Computed values

r²SCAN+rVV10 run on Ga2La5Te2 (Cmce) finished: log moment slope with log volume = 1.16, hydrostatic bulk modulus = 51.9 GPa
r²SCAN+U run on CaMn4O6 (P21) finished: log moment slope with log volume = 0.14, hydrostatic bulk modulus = 131 GPa
r²SCAN run on Al12FeV (Amm2) finished: log moment slope with log volume = 11.6, hydrostatic bulk modulus = 105 GPa
r²SCAN run on Mn3Ni2Pt3 (Immm) finished: log moment slope with log volume = 0.52, hydrostatic bulk modulus = 186 GPa